First-principles data

r2SCAN+rVV10 predicts that R$\bar{3}$c LaAlO$_{3}$(10$\bar{1}$4) on top of Fm$\bar{3}$m SnTe(110) has a work of separation of 0.61 J/m², a shortest distance across of 2.18 Å and an interface dipole of -0.57 eV. r2SCAN shifted to the HSE06 gap predicts that Li$_{7}$MnN$_{4}$ (P4$_{2}$/nmc) has a refractive index at long wavelengths of 2.28, an electronic permittivity of 5.20, a refractive index at 589 nm of 2.46, a birefringence at long wavelengths of 0.084, a birefringence at 589 nm of 0.154 and an onset of direct absorption at 1 per μm of 2.62 eV.